Simulation summary

DFT (r2SCAN) predicts that Y12Ru6Sn in Im-3, No. 204 has an energy above hull (E_hull) of 69 meV atom⁻¹, a cohesive energy (E_coh) of 5.10 eV per atom, a total DOS at the Fermi energy of 0.71 per eV per atom, an unrenormalised electronic heat capacity coefficient of 31.9 mJ/(mol K²), a density of 6.20 g/cm3 and a ΔEf with SOC of -0.336 eV per atom.

DFT (r2SCAN) gives Hf2CuP in P2_1/m, No. 11 an energy above hull (E_hull) of 0.0 meV atom⁻¹, a cohesive energy (E_coh) of 5.87 eV per atom, a total DOS at the Fermi energy of 0.51 per eV per atom, an unrenormalised electronic heat capacity coefficient of 4.76 mJ/(mol K²), a density of 11.42 g/cm3 and a ΔEf with SOC of -0.865 eV per atom.

DFT (r2SCAN) gives NbNiZn in Pmma, No. 51 an energy above hull (E_hull) of 46 meV atom⁻¹, a cohesive energy (E_coh) of 4.39 eV per atom, a total DOS at the Fermi energy of 0.44 per eV per atom, an unrenormalised electronic heat capacity coefficient of 3.12 mJ/(mol K²) and a density of 8.63 g/cm3.

DFT (r2SCAN) predicts that Ni3Ge4 in C2/m has an energy above hull (E_hull) of 37 meV atom⁻¹, a cohesive energy (E_coh) of 4.40 eV per atom, a total DOS at the Fermi energy of 0.41 per eV per atom, an unrenormalised electronic heat capacity coefficient of 6.79 mJ/(mol K²) and a density of 7.88 g/cm3.

DFT (r2SCAN) gives Ce2PaUN4 in P2/m, No. 10 an energy above hull (E_hull) of 8 meV atom⁻¹, a cohesive energy (E_coh) of 6.57 eV per atom, a total DOS at the Fermi energy of 0.50 per eV per atom, an unrenormalised electronic heat capacity coefficient of 9.52 mJ/(mol K²), a density of 10.66 g/cm3 and a ΔEf with SOC of -1.726 eV per atom.

DFT (r2SCAN) gives Ca2IrPtN in P4/mmm, No. 123 an energy above hull (E_hull) of 70 meV atom⁻¹, a cohesive energy (E_coh) of 5.14 eV per atom, a total DOS at the Fermi energy of 0.28 per eV per atom, an unrenormalised electronic heat capacity coefficient of 3.25 mJ/(mol K²), a density of 8.62 g/cm3 and a ΔEf with SOC of -0.748 eV per atom.

r2SCAN+rVV10 gives La2BiSe in R-3m, No. 166 an energy above hull (E_hull) of 22 meV atom⁻¹, a cohesive energy (E_coh) of 5.19 eV per atom, a total DOS at the Fermi energy of 0.48 per eV per atom, an unrenormalised electronic heat capacity coefficient of 4.52 mJ/(mol K²), a density of 7.32 g/cm3 and a ΔEf with SOC of -1.761 eV per atom.

DFT (r2SCAN) predicts that D019 Fe3Ga has an energy above hull (E_hull) of 38 meV atom⁻¹, a cohesive energy (E_coh) of 4.30 eV per atom, a total DOS at the Fermi energy of 0.49 per eV per atom, an unrenormalised electronic heat capacity coefficient of 4.64 mJ/(mol K²) and a density of 8.07 g/cm3.

DFT (r2SCAN) predicts that CaMnSb3 in Pbcm has an energy above hull (E_hull) of 61 meV atom⁻¹, a cohesive energy (E_coh) of 3.09 eV per atom, a total DOS at the Fermi energy of 0.23 per eV per atom, an unrenormalised electronic heat capacity coefficient of 2.65 mJ/(mol K²), a density of 5.93 g/cm3 and a ΔEf with SOC of -0.496 eV per atom.

DFT (r2SCAN) predicts that Sr2MgCu4Ge3 in P-4m2 has an energy above hull (E_hull) of 75 meV atom⁻¹, a cohesive energy (E_coh) of 3.58 eV per atom, a total DOS at the Fermi energy of 0.40 per eV per atom, an unrenormalised electronic heat capacity coefficient of 9.4 mJ/(mol K²) and a density of 5.91 g/cm3.

DFT (r2SCAN) gives BaPd2Zn in R-3m, No. 166 an energy above hull (E_hull) of 38 meV atom⁻¹, a cohesive energy (E_coh) of 3.53 eV per atom, a total DOS at the Fermi energy of 0.37 per eV per atom, an unrenormalised electronic heat capacity coefficient of 3.48 mJ/(mol K²) and a density of 7.37 g/cm3.

DFT (r2SCAN) gives LaNiIn in Pnma, No. 62 an energy above hull (E_hull) of 46 meV atom⁻¹, a cohesive energy (E_coh) of 4.16 eV per atom, a total DOS at the Fermi energy of 0.39 per eV per atom, an unrenormalised electronic heat capacity coefficient of 2.73 mJ/(mol K²) and a density of 7.78 g/cm3.

DFT (r2SCAN) gives Ti2Nb8Rh in C2/m, No. 12 an energy above hull (E_hull) of 105 meV atom⁻¹, a cohesive energy (E_coh) of 6.10 eV per atom, a total DOS at the Fermi energy of 1.30 per eV per atom, an unrenormalised electronic heat capacity coefficient of 33.5 mJ/(mol K²) and a density of 8.20 g/cm3.

DFT (r2SCAN) predicts that TmFe4Si2 in Pnnm, No. 58 has an energy above hull (E_hull) of 12 meV atom⁻¹, a total DOS at the Fermi energy of 0.41 per eV per atom, an unrenormalised electronic heat capacity coefficient of 6.79 mJ/(mol K²), a density of 7.64 g/cm3 and a net magnetic moment excluding 4f moments of 9.02 μB per formula unit.

DFT (r2SCAN) gives Ba5Ca4 in I4/mmm, No. 139 an energy above hull (E_hull) of 27 meV atom⁻¹, a cohesive energy (E_coh) of 2.03 eV per atom, a total DOS at the Fermi energy of 1.10 per eV per atom, an unrenormalised electronic heat capacity coefficient of 23.31 mJ/(mol K²) and a density of 2.80 g/cm3.

r2SCAN+rVV10 predicts that Ba2PdP3 in P21/c has an energy above hull (E_hull) of 0.0 meV atom⁻¹, a cohesive energy (E_coh) of 4.35 eV per atom, a total DOS at the Fermi energy of 0.40 per eV per atom, an unrenormalised electronic heat capacity coefficient of 5.70 mJ/(mol K²) and a density of 5.29 g/cm3.